DFT results

rhombohedral BaMgS2O8 [#148], +1.2% biaxial strain in the (10-10) plane | r²SCAN | lowest optical phonon frequency at Γ (imaginary shown as negative) 89.84 1/cm | mean clamped-ion dielectric constant 2.614 | long-wavelength refractive index n∞ averaged over polarisation directions 1.617
orthorhombic GaAlB2N4 [#38] | PET-OMAD-S (machine-learned potential) | lowest optical phonon frequency at Γ (imaginary shown as negative) 189.4 1/cm | orientation-averaged phonon thermal conductivity at room temperature 69.04 W/(m K) | isotropic average of the lattice thermal conductivity tensor at room temperature in the absence of isotopic disorder 73.20 W/(m K)
monoclinic SnPtS2Te2 [#10], -3.6% uniaxial strain along [100] | r²SCAN+D3(BJ) | lowest optical phonon frequency at Γ (imaginary shown as negative) 81.26 1/cm
tetragonal Cr-Mn-Al compound Cr2Mn3Al [#123], +3% biaxial strain in the (001) plane | HSE06 | lowest optical phonon frequency at Γ (imaginary shown as negative) 112.5 1/cm
trigonal InB2P2Sb [#156] | PET-MAD-S 1.6 (machine-learned potential) | lowest optical phonon frequency at Γ (imaginary shown as negative) 67.54 1/cm
trigonal CdZn5S4Se2 [#156] | r²SCAN | lowest optical phonon frequency at Γ (imaginary shown as negative) 29.63 1/cm
tetragonal V-Rh-Zn compound VRhZn [#129] | vdW-DF3-opt2 | lowest optical phonon frequency at Γ (imaginary shown as negative) 98.21 1/cm
ScAuIn5 [P4/mmm] | GGA-PBEsol | lowest optical phonon frequency at Γ (imaginary shown as negative) 48.34 1/cm | phonon-limited in-plane resistivity ρab at room temperature 24.13 uOhm cm | ρph(300 K) along c 39.80 uOhm cm | EPC constant λ 0.682 | electronic mean free path at room temperature 5.365 nm
VMoIrAu [Pmmm] | PET-OMat-S (machine-learned potential) | lowest optical phonon frequency at Γ (imaginary shown as negative) 67.70 1/cm
orthorhombic sulfur (S) [#67], at 2 GPa | rVV10 | lowest optical phonon frequency at Γ (imaginary shown as negative) 96.70 1/cm
CsAuBr2I [I4/mmm] | PET-OMAD-S (machine-learned potential) | lowest optical phonon frequency at Γ (imaginary shown as negative) 16.25 1/cm
monoclinic CdSbO2F [#11] | rVV10 | lowest optical phonon frequency at Γ (imaginary shown as negative) -35.75 1/cm
cubic Sc-Au-Zn-Al compound ScAuZnAl [#216] | HSE06 | lowest optical phonon frequency at Γ (imaginary shown as negative) 104.0 1/cm
rhombohedral RbCd2BO3BrCl [#146] | GGA-PBEsol | lowest optical phonon frequency at Γ (imaginary shown as negative) 25.98 1/cm
cubic Zn-Ga compound ZnGa7 [#225] | HSE12 | lowest optical phonon frequency at Γ (imaginary shown as negative) 31.07 1/cm
orthorhombic Mn2C (manganese carbide) [#58] | r²SCAN | lowest optical phonon frequency at Γ (imaginary shown as negative) 66.25 1/cm
cubic Sr-Au compound SrAu2 [#227] | LDA | lowest optical phonon frequency at Γ (imaginary shown as negative) 61.48 1/cm
hexagonal CaHgPH [#186] | SevenNet-l3i5 (machine-learned potential) | lowest optical phonon frequency at Γ (imaginary shown as negative) 46.20 1/cm
monoclinic Hg5S2SeTe2 [#12] | MACE-MPA-0 (machine-learned potential) | lowest optical phonon frequency at Γ (imaginary shown as negative) -41.43 1/cm
hexagonal lanthanum oxide [#164], -1.5% uniaxial strain along [11-20] | r²SCAN | lowest optical phonon frequency at Γ (imaginary shown as negative) 101.5 1/cm | mean clamped-ion dielectric constant 4.446 | long-wavelength refractive index n∞ averaged over polarisation directions 2.109; vs measured: unstrained La2O3 (P-3m1): electronic permittivity = 4 (refractive index squared), refractive index = 2.03 (at 589 nm)
cubic Ti-Ag compound Ti3Ag [#223], -3% biaxial strain in the (001) plane, other dimensions held | HSE06 | lowest optical phonon frequency at Γ (imaginary shown as negative) 131.0 1/cm
ZrSSe [C2/m] | r²SCAN+rVV10 | lowest optical phonon frequency at Γ (imaginary shown as negative) 61.40 1/cm
tetragonal magnesium boron nitride (Mg3BN3) [#123], +2% uniaxial strain along [001], other dimensions held | GGA-PBEsol | lowest optical phonon frequency at Γ (imaginary shown as negative) 153.3 1/cm
Mo5V3 [Cmmm] | MACE-MPA-0 (machine-learned potential) | lowest optical phonon frequency at Γ (imaginary shown as negative) 179.3 1/cm
Sn2MoS2Se4 [P-3m1] | rVV10 | lowest optical phonon frequency at Γ (imaginary shown as negative) 20.19 1/cm
tetragonal Ti-Pd compound Ti3Pd5 [#123], +3% biaxial strain in the (001) plane | MEAM (force field) | lowest optical phonon frequency at Γ (imaginary shown as negative) 76.48 1/cm
monoclinic AgCuAl2S2Te2 [#5] | r²SCAN | lowest optical phonon frequency at Γ (imaginary shown as negative) 34.57 1/cm
cubic BaSrScHfO6 [#216] | SevenNet-0 (machine-learned potential) | lowest optical phonon frequency at Γ (imaginary shown as negative) -112.7 1/cm
trigonal BaZnOSe [#156] | GGA-PBEsol | lowest optical phonon frequency at Γ (imaginary shown as negative) 73.20 1/cm | mean clamped-ion dielectric constant 5.746 | orientation-averaged phonon thermal conductivity at room temperature 3.407 W/(m K) | basal-plane (⊥ c) lattice thermal conductivity at room temperature 3.732 W/(m K) | phonon thermal conductivity along the c-axis at room temperature 2.757 W/(m K) | isotropic average of the lattice thermal conductivity tensor at room temperature in the absence of isotopic disorder 3.437 W/(m K)
trigonal Co-Ni-Cu-Ga compound CoNiCuGa2 [#156] | GGA-PBEsol | lowest optical phonon frequency at Γ (imaginary shown as negative) 101.7 1/cm
tetragonal Ti-Rh-Al compound TiRh2Al3 [#123], +0.75% biaxial strain in the (001) plane | HISS | lowest optical phonon frequency at Γ (imaginary shown as negative) 119.2 1/cm
monoclinic Ag2B2SeTe3 [#5], -1.5% biaxial strain in the (001) plane | r²SCAN | lowest optical phonon frequency at Γ (imaginary shown as negative) 32.45 1/cm